crystal & symmetry & case & theory & remark & result \\
\hline
AgGaTe2 (silver gallium ditelluride) & I-42d & - & HSE06 + SOC & - & ni(600 K) 2.8e+14 cm⁻³; ni(900 K) 1.9e+16 cm⁻³ \\
K4ZnAs2 & R-3m & Zn on K's site, site 6c at 0 0 0.38, in the growth that favours it most & r2SCAN+rVV10 with HSE06 band edges & further charges may be stable & defect formation energy with EF halfway between the VBM and CBM 1.57 eV \\
Ba1 Ni2 P2 & I4/mmm & - & DFT (r2SCAN) & - & highest phonon energy ħω_max 42 meV \\
cubic rubidium hydride (100)/cubic indium antimonide (100) interface & - & - & r2SCAN+rVV10 & - & work of separation W_sep 0.500 J m-2; shortest interfacial contact distance 1.86 Å; interface dipole potential -2.53 eV \\
(10-11)-oriented Ca1 Cu1 P1 surface & P6_3/mmc & terminated by half a plane of Ca, with Cu beneath & DFT (r2SCAN) & - & direction-averaged surface stress (tensile positive) -0.2 N/m \\
LaTiO3 (lanthanum titanium trioxide) & R-3c & - & r2SCAN+U & - & electric field gradient (EFG) Vzz at lanthanum nuclei 9.80 ×10²¹ V/m²; (Vxx − Vyy)/Vzz at the La site 0.00; La NQCC (absolute value) 48.8 MHz; frequency of the uppermost La NQR line 10.5 MHz; electric field gradient (EFG) Vzz at titanium nuclei -6.02 ×10²¹ V/m²; (Vxx − Vyy)/Vzz at the Ti site 0.00 \\
As1 P1 Si1 Zn1 & Cc & calculated at 600 K & DFT (r2SCAN) & - & phonon frequency below which 50% of the heat is carried 48 cm⁻¹; phonon frequency below which 90% of the heat is carried 107 cm⁻¹ \\
Al2 As5 Ga4 Sb1 & P3m1 & - & DFT (r2SCAN) & - & computed smallest direct gap 0.342 eV \\